Compound & Space group & Functional & Remark & Result \\
\hline
Ga4SbAs3 & P-43m & LC-ωPBE & - & unit cell volume 183.5 Å³; number of atoms in the cell 8 \\
Na2LaBiSe4 & P2/m & PET-MAD-S 1.6 (machine-learned potential) & - & unit cell volume (8 atoms) 221.7 Å³; volume per atom 27.72 Å³ \\
NiPtCoFe & Pmmm & MACE-MPA-0 (machine-learned potential) & - & unit cell volume (4 atoms) 50.41 Å³; volume per atom 12.60 Å³ \\
CsCl-type BaO & Pm-3m & DFT (r2SCAN) & doubtful & unit cell volume 36.53 Å³; number of atoms in the cell 2; volume per atom 18.26 Å³ \\
Al2Ag3La & Cmmm & optB88-vdW & - & unit cell volume (Z = 2) 247.7 Å³ \\
Ce2STeH2 & P-3m1 & MS1 & - & unit cell volume 114.6 Å³; number of atoms in the cell 6; volume per atom 19.10 Å³ \\
InScLa2 & Fm-3m & DFT (PBE) & - & unit cell volume 491.8 Å³; number of formula units Z 4 \\
TiMo2S3Se3 & R3 & r2SCAN+rVV10 & - & unit cell volume (hexagonal axes, 27 atoms) 524.2 Å³ \\
K2SrTa2O7 & I4/mmm & DFT (LDA) & - & unit cell volume 330.3 Å³; number of atoms in the cell 24 \\
CrZr2B2 & P4/mbm & DFT (PBE) & not the ground state & unit cell volume (Z = 2) 131.4 Å³; volume per atom 13.14 Å³ \\
ScSb3Se2Te4 & Pm & SevenNet-0+D3(BJ) (machine-learned potential) & - & unit cell volume (10 atoms) 291.7 Å³ \\
SnCoMnZr & F-43m & PET-OMat-S (machine-learned potential) & - & unit cell volume (Z = 4) 246.7 Å³ \\
Nb2Mn3Ge & R-3m & BLYP & - & unit cell volume (hexagonal axes) 260.6 Å³; number of formula units Z 3 \\
Ba6As3P & Cm & PET-OMAD-S (machine-learned potential) & - & unit cell volume 720.5 Å³; number of formula units Z 2; volume per atom 36.02 Å³ \\
CuAu3Sc4 & P4/mmm & DFT (LDA) & - & unit cell volume (Z = 1) 142.3 Å³ \\
BaPd2PAs & P4/mmm & DFT (PBEsol) & - & unit cell volume (Z = 2) 207.9 Å³; volume per atom 20.79 Å³ \\
cinnabar-type mercury telluride & - & PET-OMat-S (machine-learned potential) & - & unit cell volume (Z = 3) 202.9 Å³ \\
Ge3Pb2C3 & Fmm2 & HSE12+SOC & - & unit cell volume (32 atoms) 546.1 Å³ \\
zinc-blende AlAs & F-43m & SevenNet-0 (machine-learned potential) & - & unit cell volume 188.0 Å³; number of atoms in the cell 8 \\
GeSi4 & C2/m & SevenNet-l3i5 (machine-learned potential) & - & unit cell volume (20 atoms) 420.7 Å³; volume per atom 21.04 Å³ \\
CaGe2Br6 & P-31m & DFT (r2SCAN) & - & unit cell volume (Z = 1) 277.2 Å³; volume per atom 30.80 Å³ \\
Sn2Au & Fm-3m & PET-OMat-S (machine-learned potential) & - & unit cell volume 312.6 Å³; number of atoms in the cell 12 \\
HgDy & Pm-3m & DFT (PBEsol) & - & unit cell volume (Z = 1) 50.17 Å³; volume per atom 25.08 Å³ \\
MoSb2 & Pnnm & DFT (PBEsol) & - & unit cell volume 137.8 Å³; number of atoms in the cell 6 \\
B4N2PAs & P3m1 & DFT (PBEsol) & - & unit cell volume (Z = 1) 72.87 Å³ \\
FrCs3H4O4 & P1 & hybrid DFT (HSE06) & - & unit cell volume 237.3 Å³; number of atoms in the cell 12; volume per atom 19.77 Å³ \\
TiSnSr2O6 & Pmm2 & DFT (PBEsol) & - & unit cell volume 126.9 Å³; number of formula units Z 1; volume per atom 12.69 Å³ \\
Ga2Zn3Se6 & R3 & PET-OMAD-S (machine-learned potential) & - & unit cell volume (hexagonal axes, 33 atoms) 771.0 Å³ \\
ZrNpRb2O6 & Fm-3m & DFT (r2SCAN) & - & unit cell volume 595.6 Å³; number of formula units Z 4 \\
half-Heusler yttrium platinum antimonide & - & BEEF-vdW & - & unit cell volume 294.6 Å³; number of atoms in the cell 12; volume per atom 24.55 Å³ \\
trigonal lithium niobate & - & DFT (r2SCAN) & - & unit cell volume (hexagonal axes) 317.4 Å³; number of formula units Z 6 \\
CdMg3Se4 & P-43m & r2SCAN+rVV10 & - & unit cell volume (8 atoms) 212.8 Å³; volume per atom 26.60 Å³ \\